When AlBrO3Sr2 (P4/nmm, tetragonal) is calculated with an estimate of Ce³⁺'s light (r2SCAN+U ΔSCF and a learned potential's force constants), the estimated Stokes shift for trivalent cerium is 0.18 eV and the estimated bandwidth of each component of the Ce³⁺ emission doublet at 300 K is 166 meV. We ran an estimate of Ce³⁺'s light (r2SCAN+U ΔSCF and a learned potential's force constants) on BaO5SiSr2 (I4/mcm, tetragonal) and found that its estimated Stokes shift for trivalent cerium is 0.42 eV and its estimated bandwidth of each component of the Ce³⁺ emission doublet at 300 K is 265 meV. We ran an estimate of Ce³⁺'s light (r2SCAN+U ΔSCF and a learned potential's force constants) on LiYGaPN4 (I-4) and found that its estimated Stokes shift for trivalent cerium is 0.16 eV and its estimated bandwidth of each component of the Ce³⁺ emission doublet at 300 K is 164 meV.